Calculated properties

| Crystal | Theory | Normal interface stiffness (K<sub>nn</sub>) [GPa/nm] | Interlayer shear stiffness [GPa/nm] | van der Waals gap (nucleus to nucleus) [Å] |
|---|---|---|---|---|
| double-layer Li<sub>2</sub>WSe<sub>4</sub> | r2SCAN+rVV10 | 30.2 | 20.2 | 2.345 |
| double-layer Nb<sub>2</sub>PtS<sub>6</sub> | r2SCAN+rVV10 | 66.4 | 26.2 | 2.259 |